DFT-r2SCAN gives LuNi2Si (space group Cmcm) a cell volume (Z = 4) of 231.5 Å³ and a volume per atom of 14.47 Å³.
DFT-r2SCAN gives Sn6Ag3Ni2Co (space group Pm) a cell volume (12 atoms) of 234.2 Å³.
DFT-r2SCAN gives AlTcNb (space group Amm2) a volume of the unit cell (Z = 8) of 378.0 Å³.
DFT-PBE predicts that HfSr2GeO6 (space group Fm-3m) has a unit-cell volume (Z = 4) of 509.7 Å³.
DFT-r2SCAN predicts that DyAsO4 (space group I41/amd) has a unit cell volume (Z = 4) of 313.2 Å³.
DFT-r2SCAN gives Sc3Cu4Si4 (space group Immm) a cell volume (22 atoms) of 328.0 Å³.
DFT-PBEsol gives Rb3At2IBr3Cl3 (space group Cm) a unit cell volume of 854.6 Å³ and a number of atoms in the cell of 24.
DFT-r2SCAN gives Pd5Ca4P5 (space group Cmcm) a unit cell volume of 1042 Å³ and a number of atoms in the cell of 56.
BLYP predicts that Sn4PdCo2 (space group R-3m) has a unit-cell volume (hexagonal axes, 21 atoms) of 439.7 Å³ and a volume per atom of 20.94 Å³.
PBE+D3(BJ) gives GaBNSb (space group P-6m2) a unit cell volume (Z = 1) of 72.53 Å³.
DFT-r2SCAN predicts that HgMgSe2 (space group Pmn2_1) has a cell volume V of 222.6 Å³ and a number of formula units Z of 2.
revPBE+D3 predicts that Bi2Sb2S3Se3 (space group R3m) has a unit cell volume (hexagonal axes) of 796.6 Å³ and a number of atoms in the cell of 30.